DFT results

According to hybrid DFT (HSE06), L12 PdCu3 (Pm-3m) has a volume of the conventional unit cell (Z = 1) of 51.22 Å³. According to hybrid DFT (HSE06), Ba2IrZnN (P4/mmm) has a volume of the unit cell of 126.8 Å³, a number of formula units Z of 1 and a volume per atom of 25.36 Å³.